First-principles data

[r²SCAN+rVV10] Sc-Co-In compound Sc3Co2In4 (P-6), neutral antisite Co on the Sc sublattice, 27 atoms per supercell: density of states within about 0.4 eV of the Fermi level = 0.551 states/eV per atom, spin polarisation near the Fermi level = -17.84 %, net spin moment of the cell = 5.034 μB, largest spin moment on one atom = 1.938 μB